r²SCAN predicts that Ta3NbW2Zn2 [I4mm] has a unit cell volume (16 atoms) of 262.5 Å³ and a volume per atom of 16.40 Å³.

GGA-PBEsol predicts that LaYAl2O6 [No. 44] has a unit cell volume (Z = 2) of 210.1 Å³ and a volume per atom of 10.50 Å³.

MACE-MPA-0 (machine-learned potential) predicts that Mg2CdZnO4 [Cm] has a unit cell volume (48 atoms) of 524.3 Å³.

r²SCAN gives Pb2SnSSe2 [No. 164] a unit cell volume (6 atoms) of 166.8 Å³.

r2SCAN+rVV10 predicts that zinc blende InAs has a unit cell volume of 225.0 Å³ and a number of formula units Z of 4.

r²SCAN predicts that Mg2SnS4 [No. 121] has a unit cell volume of 357.7 Å³ and a number of atoms in the cell of 14.

revPBE gives chalcopyrite CuInS2 [No. 122] a unit cell volume of 359.0 Å³ and a number of formula units Z of 4.

GGA-PBEsol predicts that Cd3ZnTeSe3 [No. 160] has a unit cell volume (hexagonal axes) of 681.3 Å³ and a number of atoms in the cell of 24.

r²SCAN predicts that Rb2Mg2PBi [P4mm] has a unit cell volume (Z = 1) of 186.9 Å³.

r²SCAN gives Rb2AgInI4 [P2/m] a unit cell volume (Z = 1) of 342.9 Å³.

r²SCAN gives δ′-Ti2N [No. 141] a unit cell volume (Z = 4) of 151.0 Å³.

GGA-PBEsol gives Ba4CuAgAu8Sb6 [No. 121] a unit cell volume of 988.1 Å³ and a number of formula units Z of 2.

r2SCAN+U+rVV10 predicts that ZnMoO4 [No. 13] has a unit cell volume of 129.4 Å³, a number of formula units Z of 2 and a volume per atom of 10.78 Å³.

vdW-DF gives TaMoWReSe8 [Pmm2] a unit cell volume (12 atoms) of 280.8 Å³.

MACE-MPA-0 (machine-learned potential) gives Si3GeO8 [No. 143] a unit cell volume of 201.1 Å³, a number of atoms in the cell of 12 and a volume per atom of 16.75 Å³.

GGA-PBEsol gives InHOSe [No. 11] a unit cell volume (8 atoms) of 134.1 Å³.

r²SCAN predicts that Ba4Sb2S [No. 139] has a unit cell volume of 615.1 Å³, a number of formula units Z of 2 and a volume per atom of 43.94 Å³.

PET-OMat-S (machine-learned potential) predicts that Hf6PdGa2 [No. 189] has a unit cell volume of 179.7 Å³ and a number of atoms in the cell of 9.

HSE gives TiAgZnCd [No. 99] a unit cell volume of 69.20 Å³ and a number of formula units Z of 1.

r²SCAN gives CsLiCa2Tc2O10 [No. 129] a unit cell volume of 534.1 Å³ and a number of atoms in the cell of 32.

r²SCAN gives Pb3S2Se [No. 139] a unit cell volume (Z = 2) of 331.5 Å³.

optB86b-vdW gives Cs2BaIr [No. 63] a unit cell volume of 771.0 Å³ and a number of formula units Z of 4.

HSE predicts that Au2GeS3 [No. 9] has a unit cell volume of 577.7 Å³, a number of atoms in the cell of 24 and a volume per atom of 24.07 Å³.

DFT-LDA predicts that cubic Pu3Ga (remark: not the ground state) has a unit cell volume of 82.63 Å³ and a number of atoms in the cell of 4.